DFT results

When BaWF₆ (Fm3̄m, #225) is calculated with vdW-DF3-opt1, the unit-cell volume (Z = 4) is 751.4 Å³.